Computed values

* KAuSe (space group Cmcm), Au on K's site, in the growth that favours it most: r²SCAN+rVV10 with HSE06 band edges ΔH_f (E_F = E_VBM + E_g/2) 0.42 eV
* Ba7Ca2Mn3O20V2 (space group R-3m, #166): r²SCAN+U main component V_zz of the EFG tensor at Ca -0.76 ×10²¹ V/m², η of the EFG at Ca 0.01, size of the Ca NMR quadrupolar coupling C_Q 0.749 MHz, Ca NQR frequency ν_NQR (highest line) 0.160 MHz, main component V_zz of the EFG tensor at V -1.66 ×10²¹ V/m², η of the EFG at V 0.00